[DFT-r2SCAN] TlCuSe (P4/nmm): unit-cell volume = 139.3 Å³, number of atoms in the cell = 6
[r2SCAN+rVV10] Cs2La2ZrSe6 (C2/m, monoclinic): unit-cell volume = 788.0 Å³, number of atoms in the cell = 22, volume per atom = 35.82 Å³
[RPBE] CuAu-ordered InGaSb2: unit cell volume = 136.4 Å³, number of formula units Z = 1, volume per atom = 34.10 Å³
[DFT-r2SCAN] VGe2 (I4/mmm, tetragonal): cell volume (6 atoms) = 86.88 Å³
[DFT-HSE06] LuInNb2O8 (Cm, monoclinic): unit cell volume = 347.2 Å³, number of formula units Z = 2, volume per atom = 14.47 Å³
[DFT-PBEsol] Ge2PbSiN4O2 (P1, triclinic): unit-cell volume (Z = 1) = 146.7 Å³, volume per atom = 14.67 Å³
[DFT-PBEsol] K4SnGeSe2Te2 (Pm, monoclinic): unit cell volume = 366.2 Å³, number of atoms in the cell = 10
[r2SCAN+rVV10] CsBeTiTe3 (P21/m, monoclinic): cell volume V = 381.4 Å³, number of formula units Z = 2, volume per atom = 31.78 Å³
[DFT-r2SCAN] FeCo2Ga (P4/mmm, tetragonal): cell volume V = 45.90 Å³, number of atoms in the cell = 4
[r2SCAN+rVV10] NiCoSnS4 (P1, triclinic): cell volume (7 atoms) = 122.1 Å³
[DFT-PBEsol] SrRuO3 (P63/mmc, hexagonal): unit cell volume (30 atoms) = 365.6 Å³, volume per atom = 12.19 Å³
[r2SCAN+D3(BJ)] NbMoS4 (P-3m1, trigonal): unit cell volume = 223.4 Å³, number of atoms in the cell = 12, volume per atom = 18.62 Å³